{"formula": "MgPb₃SnTe₅", "sg": "#160", "xc": "N12", "unit cell volume (hexagonal axes, Z = 3) [Å³]": 954.7}
{"formula": "Pu2SOCl2", "sg": "P-4m2", "xc": "DFT-r2SCAN", "unit cell volume [Å³]": 131.5, "number of atoms in the cell": 6}
{"formula": "Ti2WPd", "sg": "P4/mmm", "xc": "DFT-r2SCAN", "unit cell volume (Z = 1) [Å³]": 62.84}
{"formula": "Ba₂CoAgC", "sg": "#123", "xc": "DFT-r2SCAN", "unit cell volume (5 atoms) [Å³]": 124.8}